First-principles data

orthorhombic potassium copper telluride KCuTe$_4$ (P2$_1$2$_1$2$_1$), temperature: 300
functional: Boltzmann equation in PET-MAD, on a structure that the potential relaxed and DFT didn't
relative coherence contribution to the lattice thermal conductivity at 300 K (BTE, machine-learned potential): 30.12 %
4-phonon scattering normalised by total scattering for heat-transporting modes at 300 K (phonon Boltzmann equation, MLFF): 12.3 %
phonon mean-free-path at a normalised accumulated thermal conductivity of 0.5 at 300 K (Peierls–Boltzmann equation, ML interatomic potential): 7.1 nm
BTE-calculated a-axis lattice thermal conductivity κ$_L$ at T = 300 K using a machine learning potential (MLP): 0.60 W/(m K)
bb component of the lattice thermal conductivity tensor at 300 K (BTE with MLIP force constants): 0.26 W/(m K)
lattice thermal conductivity κ$_L$ in the c direction at 300 K from the phonon BTE with a machine learning interatomic potential: 0.22 W/(m K)

NaAg3Sr6Te14 (P63/mcm), temperature: 300
functional: Boltzmann equation in PET-MAD, on a structure that the potential relaxed and DFT didn't
relative coherence contribution to the lattice thermal conductivity at 300 K (BTE, machine-learned potential): 44.95 %
4-phonon scattering normalised by total scattering for heat-transporting modes at 300 K (phonon Boltzmann equation, MLFF): 10.1 %
phonon mean-free-path at a normalised accumulated thermal conductivity of 0.5 at 300 K (Peierls–Boltzmann equation, ML interatomic potential): 6.5 nm
BTE-calculated a-axis lattice thermal conductivity κ$_L$ at T = 300 K using a machine learning potential (MLP): 0.31 W/(m K)
bb component of the lattice thermal conductivity tensor at 300 K (BTE with MLIP force constants): 0.31 W/(m K)
lattice thermal conductivity κ$_L$ in the c direction at 300 K from the phonon BTE with a machine learning interatomic potential: 0.52 W/(m K)